DFT results

Cs5AgBi2 (R-3m) by r2SCAN+rVV10 shifted to the HSE06 gap -> theoretical onset energy in excess of the band gap Eg 0.67 eV, threshold energy for direct absorption of 10 per micrometer 1.87 eV, direct absorption coefficient at 589 nm 20 per μm, ideal solar cell efficiency for a 0.5 μm thick absorber with direct absorption only 15.6 %
Sr3CaSb2S (Immm) by r2SCAN+rVV10 shifted to the HSE06 gap -> theoretical onset energy in excess of the band gap Eg 0.35 eV, threshold energy for direct absorption of 10 per micrometer 2.15 eV, direct absorption coefficient at 589 nm 9.1 per μm, ideal solar cell efficiency for a 0.5 μm thick absorber with direct absorption only 22.3 %
ordered Hg0.5Zn0.5S (R3m) by r2SCAN shifted to the HSE06 gap -> theoretical onset energy in excess of the band gap Eg 0.04 eV, threshold energy for direct absorption of 10 per micrometer 2.79 eV, direct absorption coefficient at 589 nm 5.9 per μm, ideal solar cell efficiency for a 0.5 μm thick absorber with direct absorption only 31.2 %
C12H6N2S3 (P-1) by r2SCAN+rVV10 shifted to the HSE06 gap -> theoretical onset energy in excess of the band gap Eg 0.01 eV, threshold energy for direct absorption of 10 per micrometer 2.98 eV, direct absorption coefficient at 589 nm 0.00 per μm, ideal solar cell efficiency for a 0.5 μm thick absorber with direct absorption only 8.7 %